Simulation summary

## monoclinic AcCsSiSe4 in P2_1/m, #11
r2SCAN+rVV10 results
E_hull: 0.0 meV/atom
cohesion energy: 4.45 eV per atom
ρ: 5.21 g/cm³
heat of formation with spin-orbit effects included: -1.556 eV per atom

## monoclinic CdCu2GeTe2Se2 in C2, #5
DFT (r2SCAN) results
magnetization M: 0.00 μ_B/atom

## monoclinic Zn2P2S6 (zinc hexathiohypodiphosphate) in C2/m, #12, Br atom occupying a S lattice site (Br_S), site 8j at 0.25 0.33 0.25
r2SCAN+rVV10 with HSE06 band edges results
remark: further charges may be stable
(+/-) transition level above the valence band: 1.79 eV
(+/-) transition level below the conduction band: 1.39 eV

## triclinic Mn9Hf2Sc in P1, #1
DFT (r2SCAN) results
magnetization M: 0.00 μ_B/atom